Formula  Symmetry  System  Method  Magnetization M [μB/atom]
trigonal NaLiNbCl₆  P-31c, no. 163  -  r2SCAN+rVV10  0.11
hexagonal RbY₃S₄  P6₃/mmc, no. 194  -  r²SCAN  0.00
Rb7Cu5Nb4O4Te12  P42/mcm  -  r²SCAN  0.00
monoclinic V₅Fe₂  C2/m, no. 12  -  r²SCAN  0.00
Pd6NiBi  P4/mmm  -  PBEsol+SOC  0.15
Au5SbS4  P1  -  r2SCAN+rVV10  0.00
orthorhombic Ti₃VRu₂Si₄  Amm2, no. 38  +3% [010] uniaxial strain  PBEsol  0.00
monoclinic HfNbCrN₃  C2, no. 5  -  MS-PBEl  0.40